Simulation summary

compound	symmetry	case	theory	remark	calculated Eg [eV]
As3Cd2Hg2K	R-3m, rhombohedral	-	PBEsol	-	0.00
AcNa2NdTe4	P2/m, monoclinic	-	r2SCAN+rVV10	4f levels left out	1.65
Ba2O6SrW	I4/m, tetragonal	-	r2SCAN	-	3.36
LiFeCl4	I-4	-	PBEsol+SOC	-	1.18
Ga2SiTe	I-42d, tetragonal	-	r2SCANh	-	1.52
La6Pd7Se3	P4/mmm, tetragonal	-	HSE06	-	0.00
calcite-type BGaO3	R-3c, rhombohedral	-	HSE06+D3	-	6.41
Cl6HgLi4	Cm, monoclinic	-	r2SCAN+rVV10	-	2.55
Al4CdSb4Te	R3m, rhombohedral	-	HSE06	-	1.82
Cd3V	Pm-3m, cubic	-	AM05	not the ground state	0.00
AlAsMgO5	C2/c, monoclinic	-	HSE06	-	4.51
CrIn3O6	R-3, rhombohedral	-	HSE06	-	3.00
OsGa3	P42/mnm	-	HSE06	-	1.15
C17H11LaO11	P-1, triclinic	-	HSE06	-	4.08
C3FLa2NaO9	P-6m2, hexagonal	-	HSE06	-	6.02
S4SnZr	P-3m1, trigonal	2 + 2 superlattice	r2SCAN+D3(BJ)	-	1.29